DFT results

Calculations on the La_Pb defect in aragonite-type lead(II) carbonate (at the allowed chemical potentials that minimize its formation energy) with r2SCAN with HSE06 band edges yield a formation energy ΔE_f with the Fermi level at the center of the bandgap of -0.57 eV.
With r2SCAN with HSE06 band edges, we obtain for the V_P defect in As1 Mg1 P1 Si1 in Cc (at the allowed chemical potentials that minimize its formation energy) (remark: further charges may be stable) a formation energy ΔE_f with the Fermi level at the center of the bandgap of 2.77 eV.
With r2SCAN with HSE06 band edges, we obtain for the La_Ba defect in Ba1 Cu6 Ge2 S8 in Pbcm (at the allowed chemical potentials that minimize its formation energy) (remark: further charges may be stable) a formation energy ΔE_f with the Fermi level at the center of the bandgap of 0.87 eV.
With r2SCAN+rVV10 with HSE06 band edges, we obtain for the H_i defect in In1 Sb1 Se1 in Pm (at the allowed chemical potentials that minimize its formation energy) a formation energy ΔE_f with the Fermi level at the center of the bandgap of 1.62 eV.
Calculations on the Sb_Ge defect in Cu2 Ge1 Hg1 Se2 Te2 in C2 (at the allowed chemical potentials that minimize its formation energy) with r2SCAN+rVV10 with HSE06 band edges yield a formation energy ΔE_f with the Fermi level at the center of the bandgap of 0.85 eV.
Calculations on Se on S's site in Ge3SeS2 in P21/m (site 2e at 0.73 0.25 0.95, in the growth that favours it most) with r2SCAN+rVV10 with HSE06 band edges yield a formation energy ΔE_f with the Fermi level at the center of the bandgap of -0.02 eV.
With r2SCAN with HSE06 band edges, we obtain for the O_i defect in Ge1 Hf3 O8 in I-42m (at the allowed chemical potentials that minimize its formation energy) a formation energy ΔE_f with the Fermi level at the center of the bandgap of 2.03 eV.
With r2SCAN with HSE06 band edges, we obtain for the Na_Ag defect in lunar caustic in R3c (in equilibrium with the host's decomposition products) a formation energy ΔE_f with the Fermi level at the center of the bandgap of -0.01 eV.
With r2SCAN with HSE06 band edges, we obtain for the Fe_Mg defect in As4 Cd1 Mg1 Si2 in I-4 (at the allowed chemical potentials that minimize its formation energy) a formation energy ΔE_f with the Fermi level at the center of the bandgap of 0.84 eV.
With r2SCAN+rVV10 with HSE06 band edges, we obtain for the F_Se defect in Cu1 Rb2 Se4 Ta1 in Fddd (at the allowed chemical potentials that minimize its formation energy) a formation energy ΔE_f with the Fermi level at the center of the bandgap of 1.57 eV.
Calculations on the Mg_Li defect in B1 Ge1 Li1 O4 in I-4 (at the allowed chemical potentials that minimize its formation energy) with r2SCAN with HSE06 band edges yield a formation energy ΔE_f with the Fermi level at the center of the bandgap of 0.21 eV.
Calculations on the Li_Cd defect in ordered Mg0.25Cd0.75O in P-43m (at the allowed chemical potentials that minimize its formation energy) with r2SCAN with HSE06 band edges yield a formation energy ΔE_f with the Fermi level at the center of the bandgap of 1.52 eV.